- orthorhombic URhSi (space group Pnma): DFT-r2SCAN elastic stiffness C44 64.9 GPa, elastic stiffness C55 70.6 GPa, elastic stiffness C66 87.7 GPa
- tetragonal La2Pd4GaGe3 (space group P-4m2): DFT-r2SCAN elastic stiffness C11 171 GPa, elastic stiffness C12 65.4 GPa, elastic stiffness C13 105 GPa, elastic stiffness C33 152 GPa, elastic stiffness C44 48.7 GPa, elastic stiffness C66 20.5 GPa